Calculated properties

crystal & space group & method & result \\
\hline
In2CN & R-3m & rSCAN & cell volume V (hexagonal axes) 316.1 Å³; number of formula units Z 6 \\
NaBS2O8 & P2/c & r2SCAN & cell volume (Z = 2) 305.5 Å³; volume per atom 12.73 Å³ \\
HgPb2Br4 & C2/m & r2SCAN & cell volume (Z = 2) 544.4 Å³ \\
Ag2Pd9Fe & P4/mmm & r2SCAN & cell volume V (12 atoms) 181.2 Å³ \\
CdZn3Pt4Ba4 & Imm2 & r2SCAN & unit cell volume (24 atoms) 642.7 Å³ \\
SrC2N2S2 & C2/c & SevenNet-l3i5 (machine-learned potential) & volume of the conventional unit cell 563.4 Å³; number of formula units Z 4 \\
GeSe3 & P1 & r²SCAN+rVV10 & volume of the conventional unit cell 2183 Å³; number of formula units Z 20; volume per atom 27.29 Å³ \\
A15 NiV3 & - & r2SCAN & unit cell volume (8 atoms) 99.92 Å³; volume per atom 12.49 Å³ \\
CrNa6S4 & P63mc & PET-OMat-S (machine-learned potential) & volume of the unit cell (22 atoms) 486.3 Å³; volume per atom 22.10 Å³ \\
Al5ZnFe4 & P4/m & r2SCAN & cell volume V (10 atoms) 128.0 Å³ \\
m-lithium zirconate & - & SevenNet-l3i5 (machine-learned potential) & unit cell volume (Z = 4) 252.1 Å³ \\
CaSiO3 (calcium metasilicate) & P21/c & r2SCAN & cell volume V 490.8 Å³; number of formula units Z 8; volume per atom 12.27 Å³ \\